- monolayer PdSe2 on Ti(10-10): r2SCAN+rVV10 (remark: the sheet didn't stay whole) work per unit area to rigidly separate the interface 6.227 J m-2, out-of-plane spacing between the 2D layer and the electrode 1.168 Å, WF of the contact 4.060 eV, change in E_vac after adding the 2D layer 1.174 eV
- SnSb2Te4(0001) covered by iridium oxide (110): r2SCAN+rVV10 minimum atom–atom distance between film and substrate 2.03 Å, interface dipole barrier 1.34 eV
- CdCu2SiTe2S2 [Fmm2, no. 42], H_i: r2SCAN with HSE06 band edges E(-1/+1) - E_VBM 0.56 eV, E_CBM - E(-1/+1) 0.60 eV
- Al2Cu2TeS3 [C2, no. 5], Al_Cu, growth conditions most conducive to defect formation: r2SCAN with HSE06 band edges (remark: further charges may be stable) formation energy (charge +2, Fermi level at VBM) -0.81 eV, formation energy (charge +1, Fermi level at VBM) 0.70 eV, formation energy (charge 0, Fermi level at VBM) 2.11 eV
- NpLa3O4Cl4 [P4mm, no. 99]: r2SCAN meta-GGA E_hull 18 meV atom⁻¹, cohesive energy 6.13 eV/atom, ρ 6.15 g cm⁻³, formation energy E_f calculated with spin–orbit coupling (SOC) -3.387 eV/atom
- CaSnP2O8 [C2/m, no. 12]: r2SCAN meta-GGA V/N 12.6 Å3/atom
- Al3Ga2NP4 [R3m, no. 160], lattice fixed to that of Ga2Al3NAs4: r2SCAN meta-GGA mean nearest-neighbour (NN) spacing 2.284 Å, ⟨dNN⟩ (P site, 4-fold coordination) 2.400 Å
- Zn2Pd2LaCa [P-3m1, no. 164]: r2SCAN meta-GGA heat of formation -0.65 eV/atom